Computed values

compound  space group  case  functional  remark  result
monoclinic Bi₄Mg₂ScBa₂  C2/m, no. 12  -  r2SCAN+rVV10  -  distance to the convex hull 27 meV per atom; energy of cohesion 3.35 eV per atom; Fermi-level density of states 0.16 per eV per atom; Sommerfeld constant without mass enhancement 3.33 mJ/(mol K²); density 6.86 g/cm^3; heat of formation with spin-orbit effects included -0.839 eV per atom
orthorhombic CuSc₃  Cmcm, no. 63  -  r2SCAN  -  distance to the convex hull 49 meV per atom; energy of cohesion 4.10 eV per atom; Fermi-level density of states 0.86 per eV per atom; Sommerfeld constant without mass enhancement 8.16 mJ/(mol K²); density 3.87 g/cm^3
hexagonal Ti₃YB₈  P6/mmm, no. 191  -  r2SCAN  -  direction-averaged CLTE at room temperature 5.469 ppm/K; heat-capacity-weighted average of the mode Grüneisen parameters at room temperature 1.341; isobaric heat capacity at room temperature 189.8 J/(mol K); entropy at 298.15 K 131.4 J/(mol K)
rhombohedral MoZr₄C₅  R3̄m, no. 166  -  r2SCAN  -  distance to the convex hull 53 meV per atom; energy of cohesion 7.43 eV per atom; Fermi-level density of states 0.24 per eV per atom; Sommerfeld constant without mass enhancement 5.6 mJ/(mol K²); density 6.96 g/cm^3
MgZnPdO4  Imma  -  r2SCAN  -  S_vib(50 K) 4.9 J/(mol K); S_vib(100 K) 22.4 J/(mol K); S_vib(200 K) 69.3 J/(mol K); S_vib(298 K) 114.1 J/(mol K); S_vib(600 K) 217.0 J/(mol K); S_vib(1000 K) 301.7 J/(mol K)
tetragonal Ga₄AgBa₂Ge₃  P4̄m2, no. 115  -  r2SCAN  -  distance to the convex hull 76 meV per atom; energy of cohesion 3.39 eV per atom; Fermi-level density of states 0.37 per eV per atom; Sommerfeld constant without mass enhancement 8.7 mJ/(mol K²); density 6.35 g/cm^3
tetragonal NiGeOS  P4/nmm, no. 129  -  PBEsol+DMFT  -  Sommerfeld constant 7.524 mJ/(mol K²)
monoclinic Y₆N₅  C2/m, no. 12  -  r2SCAN  -  isochoric heat capacity CV at T = 50 K 32 J/(mol K); isochoric heat capacity CV at T = 100 K 106 J/(mol K); isochoric heat capacity CV at T = 200 K 196 J/(mol K); isochoric heat capacity CV at T = 298 K 233 J/(mol K); isochoric heat capacity CV at T = 600 K 263 J/(mol K); isochoric heat capacity CV at T = 1000 K 271 J/(mol K)
Ag₉In₄ with zinc occupying 4 out of 36 silver sites and antimony occupying 5 out of 16 indium sites  -  -  r2SCAN  it fails the test of stability  volume change on formation from the elements -4.74 %; formation energy 0.0090 eV/atom; E(compound) − E(competing phases) 0.0827 eV/atom
(110)-oriented cubic MnWTa₂ surface  Fm3̄m, no. 225  film 4.4 angstroms in thickness  PBEsol+DMFT  -  Sommerfeld constant 13.416 mJ/(mol K²)
monoclinic Cu₄Pd₃Sc₂  C2/m, no. 12  -  r2SCAN  -  distance to the convex hull 82 meV per atom; energy of cohesion 4.45 eV per atom; Fermi-level density of states 0.48 per eV per atom; Sommerfeld constant without mass enhancement 10.26 mJ/(mol K²); density 8.45 g/cm^3
BaCePd2As2  P-3m1  -  r2SCAN  -  distance to the convex hull 0.0 meV per atom; energy of cohesion 4.55 eV per atom; Fermi-level density of states 0.68 per eV per atom; Sommerfeld constant without mass enhancement 9.60 mJ/(mol K²); density 7.46 g/cm^3
1T''-VTe₂  -  -  PBEsol+DMFT  -  Sommerfeld constant 9.471 mJ/(mol K²)
Cu₁₀Sn₃ with platinum occupying 10 out of 20 copper sites and gallium occupying 2 out of 6 tin sites  -  -  r2SCAN  it fails the test of stability  volume change on formation from the elements -6.91 %; formation energy -0.3039 eV/atom; E(compound) − E(competing phases) 0.0968 eV/atom
amorphous HfAlOxNy (Hf:Al = 85:15, O:N = 78:22)  -  -  r2SCAN+rVV10  a learned potential made the glass  S_vib at room temperature 2.37 k_B per atom; E_ZPE 70.6 meV per atom
rhombohedral VWTaC₃  R3, no. 146  -  PBEsol+DMFT  -  Sommerfeld constant 12.678 mJ/(mol K²)